Simulation summary

Calculations on trigonal B1 In1 P2 (P3m1, trigonal) with DFT-PBE yield a density of states within about 0.2 eV of the Fermi energy of 0.102 states/eV per atom.
Calculations on AlB2-type niobium diboride (P6/mmm, hexagonal) with DFT-PBEsol yield a density of states within about 0.2 eV of the Fermi energy of 0.330 states/eV per atom, a ⟨vF⟩ of 8.351 10⁵ m/s, a Voigt–Reuss–Hill shear modulus of 217.4 GPa, a VRH Young's modulus of 526.2 GPa, an elastic modulus C11 of 616.3 GPa and an elastic modulus C12 of 124.2 GPa. In the lab, NbB2 (P6/mmm) shows a Young's modulus of 630 GPa.
With DFT-PBE, we obtain for trigonal Al1 N2 W1 (P3m1, trigonal) a density of states within about 0.2 eV of the Fermi energy of 0.670 states/eV per atom and a ⟨vF⟩ of 2.409 10⁵ m/s.
Calculations on MoTiN2 (R3m) (on the lattice of HfTiN2) with DFT-r2SCAN yield a density of states within about 0.2 eV of the Fermi energy of 0.580 states/eV per atom and a ⟨vF⟩ of 3.159 10⁵ m/s.
With revPBE, we obtain for cubic Mo2 Nb1 Ta1 (Fm-3m, cubic) a density of states within about 0.2 eV of the Fermi energy of 0.589 states/eV per atom.
With GFN1-xTB (tight binding), we obtain for rock-salt boron monophosphide a density of states within about 0.2 eV of the Fermi energy of 0.385 states/eV per atom, a ⟨vF⟩ of 11.15 10⁵ m/s and an energy relative to wurtzite of 938.9 meV per atom.
Calculations on tetragonal Al2 Ta1 Ti1 (I4/mmm, tetragonal) with DFT-r2SCAN yield a density of states within about 0.2 eV of the Fermi energy of 0.545 states/eV per atom, a ⟨vF⟩ of 4.795 10⁵ m/s, an orientationally averaged unscreened plasma frequency of 4.985 eV, a Drude ħω_p (ab-plane component) of 4.982 eV, an unscreened plasma frequency along c of 4.990 eV and a direction-averaged ρλ of 11.16 10⁻¹⁶ Ω m².
With DFT-PBEsol, we obtain for antiperovskite La3InN a density of states within about 0.2 eV of the Fermi energy of 0.503 states/eV per atom, an orientationally averaged unscreened plasma frequency of 3.601 eV and a direction-averaged ρλ of 19.02 10⁻¹⁶ Ω m².
Calculations on rutile ruthenia (+0.5% uniaxial strain along [001]) with DFT (LDA) yield a density of states within about 0.2 eV of the Fermi energy of 0.555 states/eV per atom, an E_strain of 0.305 meV per atom and a uniaxial stress σ (positive in tension) of 2.233 GPa.
Calculations on δ-titanium(III) nitride (+2% uniaxial strain along [111], other dimensions held) with DFT-PBEsol yield a density of states within about 0.2 eV of the Fermi energy of 0.415 states/eV per atom, a ⟨vF⟩ of 7.115 10⁵ m/s, an orientationally averaged unscreened plasma frequency of 7.758 eV, a Drude ħω_p (ab-plane component) of 7.835 eV, an unscreened plasma frequency along c of 7.603 eV and a direction-averaged ρλ of 6.049 10⁻¹⁶ Ω m². Experimentally, unstrained TiN (Fm-3m) has a plasma energy of 7 eV.
With r2SCAN+rVV10, we obtain for trigonal Cu1 Ru2 (P-3m1, trigonal) a density of states within about 0.2 eV of the Fermi energy of 1.068 states/eV per atom and a ⟨vF⟩ of 4.178 10⁵ m/s.
Calculations on epsilon-tantalum(III) nitride (P-62m, hexagonal) (at 6 GPa) with DFT-PBEsol yield a density of states within about 0.2 eV of the Fermi energy of 0.093 states/eV per atom, an orientationally averaged unscreened plasma frequency of 3.302 eV, a Drude ħω_p (ab-plane component) of 3.303 eV, an unscreened plasma frequency along c of 3.300 eV, a direction-averaged ρλ of 34.16 10⁻¹⁶ Ω m² and an in-plane ρ0 × λ (⊥ c) of 33.14 10⁻¹⁶ Ω m².
With DFT-r2SCAN, we obtain for trigonal Ag1 Sn1 (P-3m1, trigonal) (on the lattice of AgAl) (remark: doubtful) a density of states within about 0.2 eV of the Fermi energy of 0.358 states/eV per atom and a ⟨vF⟩ of 10.52 10⁵ m/s.
With DFT-PBEsol, we obtain for Heusler TiCu2In (Fm-3m, cubic) a density of states within about 0.2 eV of the Fermi energy of 0.482 states/eV per atom, a ⟨vF⟩ of 4.435 10⁵ m/s, a Voigt–Reuss–Hill shear modulus of 52.13 GPa, a VRH Young's modulus of 138.6 GPa, an elastic modulus C11 of 165.0 GPa and an elastic modulus C12 of 120.8 GPa.
With DFT (LDA), we obtain for a two-dimensional (2D) nanosheet of monoclinic Nb1 S4 Sn1 (P2/m, monoclinic) (1 layer) a density of states within about 0.2 eV of the Fermi energy of 0.448 states/eV per atom.
Calculations on cubic gold (Fm-3m, cubic) with DFT-PBE yield a density of states within about 0.2 eV of the Fermi energy of 0.294 states/eV per atom and a ⟨vF⟩ of 13.12 10⁵ m/s.
Calculations on Cu3Au-type Pt3Sn (-1% biaxial strain in the (001) plane) with DFT (LDA) yield a density of states within about 0.2 eV of the Fermi energy of 0.288 states/eV per atom and a ⟨vF⟩ of 3.212 10⁵ m/s.
Calculations on antifluorite dimagnesium stannide (Fm-3m, cubic) (at 2 GPa) with DFT-PBEsol (remark: doubtful) yield a density of states within about 0.2 eV of the Fermi energy of 0.073 states/eV per atom.
With DFT-PBEsol, we obtain for ZrNbMo2 (Fm-3m) (remark: doubtful) a density of states within about 0.2 eV of the Fermi energy of 1.051 states/eV per atom.
Calculations on ω-titanium (at 6 GPa) with DFT (LDA) (remark: doubtful: the average over energy may be far from the value at the Fermi level itself, and can even change the other way) yield a density of states within about 0.2 eV of the Fermi energy of 0.946 states/eV per atom.
Calculations on hexagonal Ga1 Li1 Sb1 (P63/mmc, hexagonal) with DFT-r2SCAN yield a density of states within about 0.2 eV of the Fermi energy of 0.172 states/eV per atom.
Calculations on AlB2-type yttrium diboride (P6/mmm, hexagonal) (at 3 GPa) with DFT-r2SCAN yield a density of states within about 0.2 eV of the Fermi energy of 0.285 states/eV per atom, a ⟨vF⟩ of 6.514 10⁵ m/s, an orientationally averaged unscreened plasma frequency of 5.259 eV, a Drude ħω_p (ab-plane component) of 5.462 eV, an unscreened plasma frequency along c of 4.827 eV and a direction-averaged ρλ of 12.04 10⁻¹⁶ Ω m².
Calculations on trigonal Al3 Pt2 (P-3m1, trigonal) (-3% biaxial strain in the (0001) plane) with PW91 yield a density of states within about 0.2 eV of the Fermi energy of 0.178 states/eV per atom, an E_strain of 24.93 meV per atom and an average in-plane stress (σxx + σyy)/2 (tensile > 0) of -8.491 GPa.
Calculations on CrB-type calcium monosilicide (Cmcm, orthorhombic) (+1.6% biaxial strain in the (001) plane, other dimensions held) with optB86b-vdW yield a density of states within about 0.2 eV of the Fermi energy of 0.454 states/eV per atom, a ⟨vF⟩ of 3.691 10⁵ m/s, an E_strain of 4.659 meV per atom and an average in-plane stress (σxx + σyy)/2 (tensile > 0) of 1.981 GPa.
With WC, we obtain for AuZn (Pm-3m) (on the lattice of CuZn) a density of states within about 0.2 eV of the Fermi energy of 0.195 states/eV per atom and a ⟨vF⟩ of 16.31 10⁵ m/s.
With PBEsol+SOC, we obtain for antiperovskite Ti3InC a density of states within about 0.2 eV of the Fermi energy of 0.675 states/eV per atom.
Calculations on rock-salt hafnium monoboride (Fm-3m, cubic) with BLYP yield a density of states within about 0.2 eV of the Fermi energy of 0.579 states/eV per atom and a ⟨vF⟩ of 6.607 10⁵ m/s.
Calculations on the hexagonal Ni1 Pd1(11-20) surface (P-6m2, hexagonal) (8.0 Å film) with DFT-PBEsol yield a density of states within about 0.2 eV of the Fermi energy of 1.642 states/eV per atom, a spin polarization near the Fermi level of -71.88 % and a highest spin magnetic moment among all atomic sites of 0.888 Bohr magnetons.
Calculations on L11 PtCu (R-3m, rhombohedral) (at 1.5 GPa) with DFT-PBEsol yield a density of states within about 0.2 eV of the Fermi energy of 0.415 states/eV per atom and a ⟨vF⟩ of 7.530 10⁵ m/s.
Calculations on RuWN2 (P4/mmm) (on the lattice of ZrWN2) with r2SCAN+rVV10 yield a density of states within about 0.2 eV of the Fermi energy of 0.881 states/eV per atom and a ⟨vF⟩ of 3.303 10⁵ m/s.
Calculations on hexagonal Al1 B1 Ti2 (P63/mmc, hexagonal) with WC yield a density of states within about 0.2 eV of the Fermi energy of 0.688 states/eV per atom.
With DFT-PBEsol, we obtain for rhombohedral C2 Si1 Ta1 (R-3m, rhombohedral) a density of states within about 0.2 eV of the Fermi energy of 0.258 states/eV per atom, a ⟨vF⟩ of 6.712 10⁵ m/s, a Voigt–Reuss–Hill shear modulus of 182.4 GPa, a VRH Young's modulus of 452.9 GPa, an elastic modulus C11 of 598.9 GPa and an elastic modulus C12 of 171.1 GPa.